compound; symmetry; method; result
CdBi2O6; Pmn21, no. 31; PBEsol; "volume of the conventional unit cell 256.0 Å³; number of atoms in the cell 18; volume per atom 14.22 Å³"
IrCo4Ag; P3m1, no. 156; PBEsol; "unit cell volume 73.75 Å³; number of formula units Z 1"
PtS2; P-3m1; PBE+D3(BJ); "unit-cell volume 51.61 Å³; number of formula units Z 1"
LiPdIn2; Fm-3m, no. 225; LAK; "volume of the conventional unit cell 301.5 Å³; number of formula units Z 4; volume per atom 18.84 Å³"